Calculations on BiSb2Sc3 (P6_3/mmc, #194) with MACE-MPA-0 (machine-learned potential) yield a unit cell volume (Z = 2) of 314.6 Å³.

Calculations on Cr5FeH10Mn4 (P4/m, #83) with r²SCAN yield a cell volume of 140.8 Å³, a number of atoms in the cell of 20 and a volume per atom of 7.040 Å³.

Calculations on 4H-Au with EAM (force field) yield a volume of the conventional unit cell (4 atoms) of 71.62 Å³ and a volume per atom of 17.91 Å³.

With r2SCAN+rVV10, we obtain for CuInMg2Se4 (Cm, #8) a volume of the unit cell of 402.1 Å³, a number of formula units Z of 2 and a volume per atom of 25.13 Å³.

With GGA-PBEsol, we obtain for Cd3HgZn2Te3Se3 (Cm) a cell volume V (Z = 2) of 697.2 Å³ and a volume per atom of 29.05 Å³.

With GGA-PBEsol, we obtain for CaZnF4 (Cmmm) a unit cell volume of 162.7 Å³ and a number of atoms in the cell of 12.

With SevenNet-0 (machine-learned potential), we obtain for AlMo2W3 (Cm, #8) a volume of the unit cell of 190.8 Å³ and a number of atoms in the cell of 12.

With GFN1-xTB (tight binding), we obtain for Ge5Sn (P3m1, #156) a unit-cell volume (Z = 1) of 153.5 Å³ and a volume per atom of 25.58 Å³.

With r²SCAN, we obtain for CdSSe2Zn2 (Cm, #8) a cell volume V of 281.2 Å³, a number of formula units Z of 2 and a volume per atom of 23.44 Å³.

With PET-OMat-S (machine-learned potential), we obtain for Ba2CaS4Sr (Cmmm, #65) a volume of the unit cell of 479.8 Å³, a number of atoms in the cell of 16 and a volume per atom of 29.99 Å³.

With HSE, we obtain for NiPd3Pt4Si4 (I-42m, #121) a unit cell volume of 335.3 Å³ and a number of formula units Z of 2.

With PBE+D3, we obtain for orthorhombic Ru2Si3 a cell volume of 541.6 Å³, a number of formula units Z of 8 and a volume per atom of 13.54 Å³.

With r²SCAN, we obtain for CsF4Ga (P4/mmm, #123) a unit cell volume of 97.14 Å³, a number of atoms in the cell of 6 and a volume per atom of 16.19 Å³.

With PET-MAD-S 1.6 (machine-learned potential), we obtain for BaSi8Sr3 (R32, #155) a cell volume (hexagonal axes) of 856.2 Å³ and a number of formula units Z of 3.

With GGA-PBEsol, we obtain for InAl2P3 (C2/m) a volume of the conventional unit cell of 536.6 Å³, a number of atoms in the cell of 24 and a volume per atom of 22.36 Å³.

Calculations on CuGeInO6Si (R3, #146) with HSE yield a volume of the unit cell (hexagonal axes) of 280.2 Å³ and a number of formula units Z of 3.